{"formula": "fluorite calcium fluoride", "case": "+2% [110] uniaxial strain", "xc": "SevenNet-l3i5 (machine-learned potential)", "strain energy per atom [meV per atom]": 1.423, "stress along the uniaxial loading direction (positive for tension) [GPa]": 1.626}
{"formula": "Al₁₂W₂NbTi", "sg": "Pmmm, orthorhombic", "case": "+1.5% [100] uniaxial strain", "xc": "PET-OMAD-S (machine-learned potential)", "strain energy per atom [meV per atom]": 1.326, "stress along the uniaxial loading direction (positive for tension) [GPa]": 1.801}
{"formula": "AgSnSb", "sg": "F-43m", "case": "+0.75% uniaxial strain along [001]", "xc": "vdW-DF2", "strain energy per atom [meV per atom]": 0.155, "stress along the uniaxial loading direction (positive for tension) [GPa]": 0.273}
{"formula": "Pd₃V₂", "sg": "I4/mmm, tetragonal", "case": "-1.5% [110] uniaxial strain", "xc": "PET-MAD-S 1.6 (machine-learned potential)", "strain energy per atom [meV per atom]": 1.468, "stress along the uniaxial loading direction (positive for tension) [GPa]": -2.176}
{"formula": "ordered Sn₀.₅Ge₀.₅O", "sg": "P4/nmm, tetragonal", "case": "-1% [100] uniaxial strain", "xc": "rev-vdW-DF2", "strain energy per atom [meV per atom]": 0.028, "stress along the uniaxial loading direction (positive for tension) [GPa]": -0.227}